PBE0 gives pseudo-hollandite TlCr5Se8 a unit-cell volume (Z = 2) of 611.0 Å³.

r²SCAN gives tetragonal Mg2CuInS4 (space group I-42m) a cell volume (Z = 2) of 351.0 Å³.

PBEsol predicts that CsRbMg2Sb2 (space group P4mm) has a cell volume V of 207.3 Å³, a number of formula units Z of 1 and a volume per atom of 34.54 Å³.

HSE06+D3 gives orthorhombic BaCaPb (space group Pnma) a unit cell volume (12 atoms) of 437.2 Å³.

HSE12 predicts that tetragonal HfPd6In (space group P4/mmm) has a volume of the unit cell (8 atoms) of 127.1 Å³ and a volume per atom of 15.88 Å³.

r2SCAN+U predicts that Ni2MoO5 (space group I41/amd) has a cell volume V (32 atoms) of 407.0 Å³.

r²SCAN gives hexagonal LiCu4Be (space group P-6m2) a volume of the unit cell of 77.34 Å³, a number of formula units Z of 1 and a volume per atom of 12.89 Å³.

r2SCAN+rVV10+SOC predicts that tetragonal Ag5Cu4 (space group I4/mmm) has a conventional cell volume (18 atoms) of 261.0 Å³ and a volume per atom of 14.50 Å³.

PBEsol gives LuAgTe2 (space group P-3m1) a unit cell volume (Z = 1) of 106.3 Å³ and a volume per atom of 26.56 Å³.

PBEsol gives rhombohedral Ag2CuAl2 (space group R3m) a volume of the conventional unit cell (hexagonal axes) of 229.6 Å³ and a number of atoms in the cell of 15.

r²SCAN predicts that monoclinic AlSiAs (space group Cm) has a unit cell volume (Z = 4) of 264.9 Å³.

r2SCAN+rVV10 predicts that monoclinic TlPrI6 (space group P2/m) has a unit cell volume (8 atoms) of 357.4 Å³.